Simulation summary

compound  space group  functional  remark  mixing energy relative to MgAg2SiTe4 and MgAg2SiS4 in the I-42m structure [meV per atom]
MgAg2SiTeS3  Cm  r²SCAN+D4  doubtful: it includes the strain energy of another functional's geometry  19.81